Calculated properties

* CHoRh<sub>3</sub> (Pm-3m): r²SCAN with spin–orbit coupling (remark: The undoped crystal's own electrons and holes change the coefficient by 10 μV/K or more up to 10²⁰ per cm³ at 300 K, up to 10²¹ at 600 K and up to 10²¹ at 900 K, and the second set's often at heavier doping and lower temperature too. Those values, of which some even have their sign reversed, hang on the overlap, and on giving electrons and holes the same relaxation time. r2SCAN can close a real gap. In the DFT code and without spin-orbit coupling, HSE06 gives these bands no gap) intrinsic S at 300 K -10 μV K⁻¹, intrinsic S at 600 K -12 μV K⁻¹, intrinsic S at 900 K -5 μV K⁻¹
* chalcopyrite MgP<sub>2</sub>Si, Si-on-P antisite, growth conditions giving the lowest defect formation energy: r²SCAN with HSE06 band edges energy of defect formation with the Fermi level at the gap centre 1.79 eV